According to r²SCAN+U, pyrophanite (MnTiO$_{3}$) [R$\bar{3}$] (at 300 K) has a frequency below which heat is carried (50%) of 76 cm-1 and a frequency below which heat is carried (90%) of 209 cm-1.
At the rVV10 level, C$_{18}$H$_{14}$N$_{2}$S$_{4}$ [P2$_{1}$/c] (+0.5% biaxial strain in the (100) plane) shows a calculated smallest direct gap of 2.310 eV.